First-principles data

At the r²SCAN+rVV10 level, Ir(001) on GaN(11−20) (wurtzite structure) (remark: this method failed its lab check) shows a work of separation W_sep of 2.86 J m⁻², a work of adhesion (capped at twice the metal surface energy) of 2.86 J m⁻² and a contact angle (CA) of 101 degrees. According to r²SCAN+rVV10, Tl2PuSnTe4 (space group P2/m) has a d_NN(Pu–Te) of 3.10 angstrom, a d_NN(Sn–Te) of 3.12 angstrom and a d_NN(Tl–Te) of 3.38 angstrom. At the DFT-HSE06 level, Ta5Pt (space group Cmmm) (in the V5Pt lattice) shows a density of states N(E) averaged over approximately E_F ± 0.2 eV of 0.428 states/eV per atom. According to r²SCAN+rVV10 with HSE06 band edges, Mg_Cu in CuIn3P2Te2 (space group P-4m2) (at the chemical potential limit most favorable to the defect) has a ΔE_f(q = +1) with the Fermi energy at the VBM of -0.09 eV and a ΔE_f(q = 0) with the Fermi energy at the VBM of 0.71 eV. At the rev-vdW-DF2 level, WHfS4 (space group P-6m2) shows a volumetric mass density of 6.881 g cm⁻³, an average nearest-neighbor distance of 2.484 angstrom, an a-axis lattice constant of 3.336 angstrom, a length of lattice vector c of 12.28 angstrom and an average of the 6 shortest interatomic distances from the Hf site of 2.514 angstrom. At the DFT-r2SCAN level, Hf8Pd3Zn (space group P4/mmm) shows a mean atomic volume of 19.3 Å³/atom. At the r²SCAN+rVV10 with HSE06 band edges level, a PbS(110) (Fm-3m)/La2Zr2O7(110) (Fd-3m) stack shows a ΔE_v (film relative to the substrate) of 2.22 eV. According to DFT-PBEsol, In3GaAs2Sb2 (space group Pmm2) has a heat of formation of -0.12 eV/atom. According to r²SCAN+rVV10 with HSE06 band edges, C2/c BiVO4(11-1) on Pnma YCuS2(100) has a ΔE_v (film relative to the substrate) of -2.47 eV and a ΔE_c (film relative to the substrate) of -1.98 eV. At the DFT-r2SCAN level, HgBeTe2 (space group P-4m2) shows a powder d_eff of 67.2 pm/V, a largest second-harmonic generation d coefficient for all-parallel polarisations of 91.8 pm/V and a Miller's ratio of 0.107 pm/V. At the r²SCAN with HSE06 band edges level, Al_La in La4Al2O9 (space group P21/c) (4e site (0.47, 0.58, 0.19)) (remark: further charges may be stable) shows a no. of unpaired electrons for defect charge 0 of 0.00, a no. of unpaired electrons for defect charge -1 of 1 and a no. of unpaired electrons for defect charge -2 of 0.00. According to r²SCAN+U+rVV10, Cs4FeSbCl12 (space group P4/mmm) has an abs(m_spin) on Fe (SOC) of 4.08 μ_B.